DFT results

At the LDA level, Sc3RuC4 (Immm) shows a conventional cell volume (16 atoms) of 175.9 Å³.
At the PBEsol level, Mn2Fe3Ge (P6_3/mmc) shows a conventional cell volume (Z = 2) of 142.4 Å³.
According to rev-vdW-DF2, Ta (Im-3m) has a conventional cell volume of 35.96 Å³ and a number of atoms in the cell of 2.
At the r2SCAN level, CaTaN2 (Fd-3m) shows a conventional cell volume of 768.0 Å³ and a number of formula units Z of 16.
According to PBEsol, In7NAs6 (R3m) has a conventional cell volume (hexagonal axes, 42 atoms) of 1103 Å³.
According to HSE06, Cu2In (R3m) has a conventional cell volume (hexagonal axes) of 145.2 Å³ and a number of formula units Z of 3.
At the PBE+D3(BJ) level, ZrCl3 (P63/mcm) shows a conventional cell volume of 208.6 Å³ and a number of formula units Z of 2.
At the r2SCAN+U level, Nb7Cu3Pb4 (Immm) shows a conventional cell volume (56 atoms) of 1151 Å³.
According to r2SCAN, LaNiAg (Cmcm) has a conventional cell volume (12 atoms) of 255.0 Å³.
According to vdW-DF, FeCoSi4 (R-3m) has a conventional cell volume (hexagonal axes, 18 atoms) of 244.4 Å³.
At the PBEsol level, Rb4BeAsP (R3m) shows a conventional cell volume (hexagonal axes, 21 atoms) of 758.1 Å³.
At the r2SCAN level, Mo7Si3 (P1) shows a conventional cell volume of 1160 Å³ and a number of formula units Z of 8.
According to PBEsol, LiCaHg (P-6m2) has a conventional cell volume of 73.14 Å³ and a number of formula units Z of 1.
At the r2SCAN+rVV10 level, Cs4HfSe4 (I-42m) shows a conventional cell volume of 750.6 Å³ and a number of atoms in the cell of 18.
According to LDA, Pb3H4Br2 (P-3m1) has a conventional cell volume of 178.9 Å³ and a number of formula units Z of 1.
At the PET-OMat-S (machine-learned potential) level, stannite Cu2ZnGeS4 (I-42m) shows a conventional cell volume (Z = 2) of 304.5 Å³ and a volume per atom of 19.03 Å³.
According to rVV10, BiSbAlS4Cl (Cm) has a conventional cell volume (Z = 2) of 365.7 Å³.
According to r2SCAN+rVV10, MoPo2Te2 (P-6m2) has a conventional cell volume (5 atoms) of 148.2 Å³.
According to PBEsol, hafnium diselenide (HfSe2) (Pnma) has a conventional cell volume of 239.2 Å³ and a number of atoms in the cell of 12.
At the r2SCAN level, PbZnSSe (P3m1) shows a conventional cell volume (4 atoms) of 102.1 Å³ and a volume per atom of 25.52 Å³.
At the PBEsol level, Hf6InGaN (F-43m) shows a conventional cell volume of 663.1 Å³ and a number of formula units Z of 4.
At the PET-MAD-S 1.6 (machine-learned potential) level, MgSn2PbTe4 (P2/m) shows a conventional cell volume of 254.2 Å³ and a number of atoms in the cell of 8.
According to AM05, SrAg2GaGe (I4mm) has a conventional cell volume of 210.5 Å³ and a number of formula units Z of 2.
At the r2SCAN level, Na2CdSi2S6 (Cc) shows a conventional cell volume (Z = 4) of 1030 Å³ and a volume per atom of 23.42 Å³.
At the PBEsol level, CdZnSeTe (I2_12_12_1) shows a conventional cell volume of 445.9 Å³, a number of formula units Z of 4 and a volume per atom of 27.87 Å³.
According to r2SCAN, Ru4CoNi2 (Fmm2) has a conventional cell volume of 346.2 Å³ and a number of atoms in the cell of 28.
At the r2SCAN level, Ca3Ni2O6 (I4/mmm) shows a conventional cell volume of 257.8 Å³ and a number of atoms in the cell of 22.
At the rVV10 level, C6H12Bi2O8 (P-1) shows a conventional cell volume (Z = 1) of 324.2 Å³ and a volume per atom of 11.58 Å³.
At the r2SCAN level, ScPdPtCu (F-43m) shows a conventional cell volume of 245.0 Å³ and a number of atoms in the cell of 16.
According to r2SCAN+rVV10, BiAl2Se5 (P2_1/c) has a conventional cell volume (32 atoms) of 903.0 Å³ and a volume per atom of 28.22 Å³.
According to PBE, InAl2NAs2 (I-4m2) has a conventional cell volume (Z = 2) of 237.0 Å³.
According to rVV10, C22I14 (C2/m) has a conventional cell volume of 1703 Å³ and a number of atoms in the cell of 72.